Simulation summary

Ho8Cr7TaO32 in I-42m by r2SCAN+U (remark: 4f moments left out) → magnetic moment 7.00 μB per formula unit
LaBO3 in Pnma by r2SCAN → net moment per formula unit 0.00 μB
In2GaNpBr6 in R3 by r2SCAN+rVV10 → magnetic moment 4.0 μB/formula unit
orthorhombic Ni3HfO5 in Cmcm, orthorhombic by r2SCAN+U → magnetic moment per formula unit 0.00 μB
Ba2CuPuO6 in I4/m by r2SCAN+U → total spin moment 0.00 μB/formula unit
tetragonal KCu2Te2 in I4/mmm, tetragonal by r2SCAN → net moment 0.00 μB/formula unit
rhombohedral Si3O6I in R-3m, rhombohedral by r2SCAN → total magnetic moment 0.00 μB per formula unit
NH4Br in P-43m by r2SCAN+rVV10 → magnetic moment 0.00 μB/formula unit
tetragonal NpOS in P4/nmm, tetragonal by r2SCAN → total magnetic moment 3.0 μB per formula unit
cubic WCo7 in Fm-3m, cubic by r2SCAN → magnetic moment per formula unit 8.90 μB
NbVBr6 in I4/mmm by LDA+U → total spin moment 0.00 μB/formula unit
rhombohedral La2FeCoO6 in R-3, rhombohedral by r2SCAN+rVV10 → magnetic moment 5.0 μB per formula unit
cubic GdMnCo4 in F-43m, cubic by OFR2 (remark: not the ground state) → net magnetic moment 16.49 μB/formula unit
cubic WCo3 in Pm-3n, cubic by r2SCAN+SOC (remark: another spin order may be lower) → total spin moment 2.90 μB/formula unit
MnTi2O6 in I41/amd by HSE06 (remark: the magnetic order is undecided) → magnetic moment 0.00 μB per formula unit
monoclinic Mn3Co2Ni7 in P2/m, monoclinic by PBEsol (remark: another spin order may be lower) → total magnetic moment 13.29 μB/formula unit
tetragonal Na2MnSnSe4 in I-4, tetragonal by PBEsol → magnetic moment 0.00 μB/formula unit
monoclinic NaCeP2Se6 in P21/c, monoclinic by SCAN (remark: in its own antiferromagnetic order) → net moment 0.00 μB per formula unit
TaNbMo2Ir4Si4 in Pm by PBEsol (remark: another spin order may be lower) → magnetic moment per formula unit 0.88 μB
trigonal TaCrN2 in P-3m1, trigonal by PBEsol → magnetic moment 0.00 μB/formula unit
hexagonal CrSbI in P-6m2, hexagonal by rev-vdW-DF2 (remark: another spin order may be lower) → magnetic moment 3.10 μB per formula unit
monoclinic Pr6P5 in C2/m, monoclinic by r2SCAN (remark: 4f moments left out; the magnetic order is undecided) → total spin moment 0.97 μB/formula unit
monoclinic MnFe3P4 in Pm, monoclinic by r2SCAN → total magnetic moment 0.00 μB per formula unit
hexagonal LuCuAl in P-62m, hexagonal by r2SCAN → total spin moment 0.00 μB per formula unit